Computed values

When Tl₃CeY₂Te₆ in No. 12 is calculated with r2SCAN+rVV10, the electron DOS effective mass is 14 m_0, the effective density of states for electrons at T = 300 K is 1.3e+21 cm^-3, the separation between the lowest conduction band and the next one of the same spin is 0.00 eV, the effective mass of holes is 0.54 m_0, the hole density-of-states effective mass is 0.42 m_0 and the hole effective density of states (Nv) at 300 K is 6.7e+18 cm^-3. We ran DFT (r2SCAN) on La₂Rh₂Sn in No. 15 and found that its stiffness matrix element C44 is 20.1 GPa, its stiffness matrix element C55 is 23.5 GPa, its stiffness matrix element C66 is 32.9 GPa, its stiffness matrix element C15 is -6.5 GPa, its stiffness matrix element C25 is 3.4 GPa and its stiffness matrix element C35 is -3.8 GPa. We ran DFT (r2SCAN) on AgNiZn2 in P4/mmm and found that its lowest Γ-point phonon frequency excluding acoustic modes (imaginary reported as negative) is 109.0 cm⁻¹, its ρab (phonon-limited, 300 K) is 8.649 micro-ohm cm, its phonon-limited resistivity along the c axis at 300 K is 7.140 micro-ohm cm, its λe-ph is 0.336 and its mean free path of electrons at 300 K is 11.30 nm. When Mn3Al in I4/mmm is calculated with DFT (r2SCAN), the μ0M is 0.44 T and the Fermi-level spin polarization is -79 %. When Mg₂Ir₅AlB₂ in No. 127 is calculated with DFT (r2SCAN), the formation energy from the elements is -0.67 eV/atom. When ordered BeGeAs₀.₅P₁.₅ in No. 5 is calculated with DFT (r2SCAN), the bulk modulus K is 87 GPa. We ran hybrid DFT (HSE06) on Ti5Nb2O14 in Cmmm and found that its calculated bandgap Eg for a single spin orientation is 1.14 eV. We ran hybrid DFT (HSE06) on the Ca_{Ga}–C_{O} pair in β-Ga₂O₃ in No. 12 (remark: the host may rearrange around C_O–Ca_Ga(+3); C_O–Ca_Ga(+3) may not be converged; the host may rearrange around C_O–Ca_Ga(+1)) and found that its (+3/+1) transition level above the valence band is 2.48 eV and its (+3/+1) transition level below the conduction band is 1.71 eV. When CoNi₅Cu₄ in No. 123 is calculated with DFT (LDA), the calculated Eg is 0.00 eV. We ran vdW-DF3-opt2 on C15 GdIr₂ and found that its lattice parameter a is 7.560 Å. In experiments on it, a = 7.55 Å (C15 Cu2Mg type). We ran r2SCAN+rVV10 on Ba₃FeS₅ in No. 62 and found that its pressure coefficient of the highest-frequency mode is 7.3 cm-1/GPa, its −d ln ω_max/d ln V is 0.82, its γ_min for phonon modes with ω ≥ 50 cm-1 is 0.68 and its elastic bulk modulus is 46 GPa. We ran r2SCAN+rVV10 on CsYbI₃ in No. 62 and found that its formation energy from the elements is -1.77 eV/atom. When Na₂CaPuF₈ in No. 119 is calculated with hybrid DFT (HSE06), the calculated direct gap Eg^dir is 3.94 eV. When LaFeSi in No. 129 is calculated with DFT (r2SCAN), the ω_max is 335 cm⁻¹, the average phonon wavenumber is 179 cm⁻¹, the Debye temperature from the mean lattice vibrational frequency is 343 K, the width of the largest phonon bandgap is 25 cm⁻¹, the zero-point energy is 33.2 meV atom⁻¹ and the heat capacity per unit mass at constant volume and 298 K is 0.311 kJ/(kg K). We ran DFT (r2SCAN) on NaPtPaSe3 in Cmcm and found that its magnetic moment per atom is 0.00 Bohr magnetons per atom. When Cd2SeS in P3m1 is calculated with DFT (r2SCAN), the G-modulus is 16 GPa and the tensile modulus is 43 GPa.